Calculated properties

According to r2SCAN+rVV10, calcium tartrate [C2/c] has a field gradient Vzz (Ca) of 1.47 ×10²¹ V/m², a field gradient's asymmetry (Ca) of 0.98, a quadrupole coupling size (Ca) of 1.45 MHz and a highest NQR line (Ca) of 0.278 MHz. At the r2SCAN level, CeAgSn [P63mc] shows an electrons per atom (filled shells, Sn 5s) of 1.4, a band centre from the Fermi level (filled shells, Sn 5s) of -7.52 eV, an electrons per atom (filled shells, Sn 5p) of 3.1 and a band centre from the Fermi level (filled shells, Sn 5p) of -2.03 eV.